PBEsol+DMFT run on NiO (space group R3m) finished: largest long-lived d-shell local moment in the paramagnetic state = 1.895 Bohr magnetons, largest instantaneous d-shell magnetic moment = 1.926 Bohr magnetons
r2SCAN+rVV10 run on BaSi2S5 (space group Fd-3m) (remark: has imaginary modes) finished: largest imaginary phonon frequency = -29 cm⁻¹, maximum phonon frequency = 617 cm⁻¹
DFT (r2SCAN) run on Sr2CuAu4Zn3 (space group P-4m2) finished: formation energy = -0.50 eV per atom
r2SCAN+rVV10 run on RbYbFeSe3 (space group Cmcm) finished: unsigned on-site spin magnetic moment (Yb, w/ SOC) = 0.25 Bohr magnetons, unsigned on-site spin magnetic moment (Fe, w/ SOC) = 3.38 Bohr magnetons
r2SCAN+U run on Y2W2O7 (space group I4_1/a), (100) surface plane finished: E_vac − E_VBM = 3.68 eV
DFT (r2SCAN) run on Sc5Si3 (space group P6_3/mcm) finished: mean Bader basin volume V_Bader of Sc = 12.8 Å3, mean Bader basin volume V_Bader of Si = 30.2 Å3
DFT (r2SCAN) run on La2IrZn2 (space group C2/m) finished: interband ε2 at 0.5 eV = 83, interband ε2 at 0.75 eV = 42, interband ε2 at 1 eV = 33, interband ε2 at 1.25 eV = 27, interband ε2 at 1.5 eV = 23, interband ε2 at 2 eV = 16
HSE06 + SOC run on GaAs/In0.25Al0.75As0.125P0.875 heterostructure on a (001) GaAs substrate finished: conduction band lineup (In0.25Al0.75As0.125P0.875 measured from GaAs) = -0.065 eV, valence band lineup (GaAs measured from In0.25Al0.75As0.125P0.875) = 0.781 eV, calculated Eg(GaAs) = 1.304 eV, calculated Eg(In0.25Al0.75As0.125P0.875) = 2.021 eV
DFT-PBEsol run on ZrCd (space group P4/nmm), (001) surface plane, 8.9 Å film finished: surface energy per unit area = 2.32 J/m^2
r2SCAN+rVV10 run on rhombohedral GeSb2Te4(0001) with a hexagonal WS2(0001) overlayer finished: work of interfacial separation = 0.271 J/m^2, shortest nearest-neighbour distance across the interface = 3.53 Å, interfacial dipole energy = 0.0588 eV
DFT (r2SCAN) run on ScZrPd2Zn2 (space group P-3m1) finished: density of states at the Fermi energy = 0.61 per eV per atom
DFT (r2SCAN) run on GdTl3 (space group Pm-3m) finished: unscreened free-carrier plasma energy ħω_p = 5.64 eV, ħω of the lowest plasmon = 10.95 eV, −Re(ε)/Im(ε) at a wavelength of 633 nm = 0.89, fraction of incident sunlight absorbed by an opaque specimen = 26 %, T_lum (film thickness 10 nm) = 24 %, average interband contribution to Im(ε) in the 800–2500 nm range = 48
r2SCAN+rVV10 run on Sc3Se4 (space group Cmmm), no spin finished: volume per atom = 22.4 A^3/atom
DFT (r2SCAN) run on Ba2Cu(AsO4)2 (space group C2/m), at 300 K finished: cutoff frequency for 50% of the phonon heat transport in 100 nm grains = 56 cm⁻¹, cutoff frequency for 90% of the phonon heat transport in 100 nm grains = 359 cm⁻¹
hybrid DFT (HSE06) run on amorphous HfAl2O5, Ga on Al's site, mean over sites (remark: this method failed its lab check; a learned potential made the glass) finished: acceptor level (0/−1) above Ev = 5.32 eV, acceptor level (0/−1) below Ec = 0.41 eV, double acceptor level (−1/−2) above Ev = 4.56 eV, double acceptor level (−1/−2) below Ec = 1.17 eV, transition level (0/−2) above Ev = 4.94 eV, transition level (0/−2) below Ec = 0.79 eV
DFT-PBEsol run on ZrMnIr (space group Imma), +1.5% biaxial strain in the (001) plane finished: lattice parameter a = 4.936 Å, b lattice parameter = 5.385 Å, c-axis length = 7.090 Å, density = 11.93 g cm⁻³, avg. NN distance rNN = 2.641 Å, shortest Ir–X distance (X in the first shell) = 2.545 Å
DFT (r2SCAN) run on orthorhombic CaZrO3 (space group Pnma) finished: Zr quadrupolar coupling magnitude = 10.6 MHz, highest nuclear quadrupole resonance frequency of zirconium = 3.05 MHz
r2SCAN+rVV10 run on Pm-3m ErMg(100) on Pm-3m BaZrO3(100) finished: shortest nearest-neighbour distance across the interface = 2.28 Å, interfacial dipole energy = 1.05 eV
DFT (r2SCAN) run on Mg2ZrPt3 (space group P-3m1) finished: spectral reflectance R(λ) at 450 nm = 40 %, spectral reflectance R(λ) at 550 nm = 52 %, spectral reflectance R(λ) at 633 nm = 66 %, spectral reflectance R(λ) at 650 nm = 68 %
hybrid DFT (HSE06) run on alpha-Bi2Mo3O12, Sn-on-Bi substitution (SnBi), site 4e at 0.09 0.13 0.42 finished: transition level (+1/−1) above Ev = 2.14 eV, transition level (+1/−1) below Ec = 1.54 eV
r2SCAN+U run on InCrF6 (space group R-3) finished: Curie temperature = 2.9 K, T_ord (mean field) = 3.6 K, Curie–Weiss temperature = 3.6 K, spin-wave bandwidth = 0.86 meV, stiffness constant D in the magnon dispersion E = Dq² = 2.8 meV Å², exchange stiffness constant Aex = 0.03 pJ/m
DFT (r2SCAN) run on SrBiO2(NO3) (space group Cm) finished: strontium phonon band centre = 135 cm⁻¹, bismuth phonon band centre = 117 cm⁻¹, nitrogen phonon band centre = 935 cm⁻¹, oxygen phonon band centre = 429 cm⁻¹
DFT (r2SCAN) run on Au4In2SnBi (space group Fmmm) finished: formation energy = -0.12 eV per atom
DFT (r2SCAN) run on ScVRh2Sb2 (space group Pmn2_1) finished: bulk elastic modulus = 141 GPa
DFT (r2SCAN) run on Li4PaHf3S8 (space group R-3m) finished: protactinium 6d occupation number per atom = 2.9, protactinium 5f occupation number per atom = 1.8, occupied Pa 5f band center relative to the Fermi level = -1.70 eV, hafnium 5d occupation number per atom = 2.9, sulfur 3p occupation number per atom = 4.7, occupied S 3p band center relative to the Fermi level = -4.72 eV
DFT (r2SCAN) run on Zr dopant on the interfacial Pt site of the PtSi(001)/Si(001) contact, 0.84×10¹⁴ per cm² (remark: the Fermi level reaches a band edge; an idealized interface; this method failed its lab check) finished: ΔSBH for electrons (doped − undoped) = -0.09 eV
DFT (r2SCAN) run on Ti2CN (space group R-3m) finished: density of states at the Fermi energy = 0.33 per eV per atom
DFT (r2SCAN) run on Cu3SiO3 (space group P2221) finished: formation energy = -1.20 eV per atom
r2SCANh run on SrNbO2N (space group Ima2) finished: volume per atom = 13.1 A^3/atom
r2SCAN+rVV10 run on Rb3AgI2 (space group I4/mmm) finished: energy above the convex hull = 102 meV/atom, cohesive energy = 2.47 eV per atom, density = 3.57 g cm⁻³, heat of formation with spin-orbit effects included = -1.027 eV per atom
DD-RSH-CAM run on Bi2S6O21 (space group P-1), F on O's site, site 2i at 0.26 0.72 0.44 finished: transition level (+1/−1) above Ev = 4.77 eV, transition level (+1/−1) below Ec = 3.64 eV
r2SCAN+rVV10 run on γ-Ca2GeO4(010) with a cubic SrMg(111) overlayer finished: shortest nearest-neighbour distance across the interface = 2.00 Å, interfacial dipole energy = 1.60 eV